First-principles data

At the HSEsol level, Ge2Te3 (space group R-3c) shows a volume of the unit cell (hexagonal axes, 30 atoms) of 984.6 Å³ and a volume per atom of 32.82 Å³. According to r2SCAN, orthorhombic BaAgScTe3 (space group Cmcm) has a volume of the unit cell (24 atoms) of 744.0 Å³. According to r2SCAN, tetragonal Nb2Ga (space group I4/mcm) has a volume of the unit cell of 204.5 Å³, a number of atoms in the cell of 12 and a volume per atom of 17.04 Å³. According to PET-OMat-S (machine-learned potential), monoclinic Sn2Si3C5 (space group Cm) has a volume of the unit cell of 252.2 Å³ and a number of atoms in the cell of 20. According to PBEsol, NaTl-type LiIn has a volume of the unit cell (16 atoms) of 311.3 Å³. At the r²SCAN+D3(BJ) level, tetragonal Cs6Au4BrCl (space group I4/mmm) shows a volume of the unit cell of 900.0 Å³ and a number of formula units Z of 2. At the SevenNet-0 (machine-learned potential) level, Co5PdNi4 (space group P3m1) shows a volume of the unit cell of 114.3 Å³ and a number of formula units Z of 1. At the r²SCAN+rVV10 level, monoclinic Sn4H8N2S2 (space group C2/c) shows a volume of the unit cell of 1044 Å³, a number of formula units Z of 4 and a volume per atom of 16.31 Å³. According to r²SCAN+rVV10, MoB-type WB has a volume of the unit cell (16 atoms) of 164.6 Å³. At the r²SCAN+rVV10+SOC level, CaAgCuSi2 (space group I-4m2) shows a volume of the unit cell (10 atoms) of 173.9 Å³ and a volume per atom of 17.39 Å³. At the HSE06+D3 level, rhombohedral P (space group R-3m) shows a volume of the unit cell (hexagonal axes, 24 atoms) of 687.3 Å³ and a volume per atom of 28.64 Å³. At the r²SCAN+rVV10 level, triclinic C7H9ClN4O2 (space group P-1) shows a volume of the unit cell (Z = 2) of 428.3 Å³ and a volume per atom of 9.310 Å³. According to LDA, rhombohedral SnPbSeTe (space group R3m) has a volume of the unit cell (hexagonal axes, 12 atoms) of 344.9 Å³. According to HSE06, Pb3SeTe2 (space group P4/nmm) has a volume of the unit cell (Z = 2) of 395.2 Å³. According to r2SCAN, trigonal HgMg7S6Se2 (space group P3m1) has a volume of the unit cell of 382.2 Å³ and a number of atoms in the cell of 16. According to r²SCAN+U, ZnVSiO4 (space group Cmcm) has a volume of the unit cell of 299.3 Å³ and a number of atoms in the cell of 28. According to r2SCAN, monoclinic Ca2Al3GaTe8 (space group Pm) has a volume of the unit cell of 449.9 Å³ and a number of formula units Z of 1. According to PBE, hexagonal CaNb2B6 (space group P6/mmm) has a volume of the unit cell of 88.56 Å³ and a number of atoms in the cell of 9. According to LDA, tetragonal Ba2SSe (space group P4/mmm) has a volume of the unit cell (4 atoms) of 130.2 Å³. According to PBE, monoclinic Ga3AlSb2As2 (space group Cm) has a volume of the unit cell of 435.7 Å³, a number of atoms in the cell of 16 and a volume per atom of 27.23 Å³. At the HSE12 level, monoclinic AgCu2Sn4 (space group C2/m) shows a volume of the unit cell (Z = 2) of 297.1 Å³. At the rVV10 level, 1T-ZrSe2 (space group P-3m1) shows a volume of the unit cell (3 atoms) of 78.12 Å³. At the revPBE level, cubic TaCu (space group Pm-3m) shows a volume of the unit cell of 30.89 Å³, a number of atoms in the cell of 2 and a volume per atom of 15.45 Å³. At the HSE06+D3 level, monoclinic BaSbSe2F (space group P2_1/c) shows a volume of the unit cell (20 atoms) of 561.3 Å³ and a volume per atom of 28.07 Å³. At the PBEsol level, tetragonal Y4ZnAl (space group P4/mmm) shows a volume of the unit cell (Z = 1) of 153.3 Å³ and a volume per atom of 25.54 Å³. According to r2SCAN, monoclinic Cu2CdGeTe2Se2 (space group C2) has a volume of the unit cell of 412.3 Å³ and a number of formula units Z of 2. At the r²SCAN+SOC level, rhombohedral CdTi2C (space group R3m) shows a volume of the unit cell (hexagonal axes) of 179.3 Å³ and a number of formula units Z of 3. At the PET-OMAD-S (machine-learned potential) level, tetragonal TiWO5 (space group I4mm) shows a volume of the unit cell of 243.3 Å³, a number of formula units Z of 2 and a volume per atom of 17.38 Å³. At the LDA level, ZrTaIr2 (space group Pm) shows a volume of the unit cell (Z = 1) of 66.34 Å³. According to r2SCAN, tetragonal Nd4ZrN5 (space group I4) has a volume of the unit cell (Z = 2) of 321.6 Å³ and a volume per atom of 16.08 Å³. According to r2SCAN, orthorhombic SmNi4Si (space group Cmmm) has a volume of the unit cell (12 atoms) of 163.0 Å³. At the MACE-MPA-0 (machine-learned potential) level, orthorhombic V2Pd3Pt3 (space group Fmmm) shows a volume of the unit cell of 479.8 Å³ and a number of atoms in the cell of 32.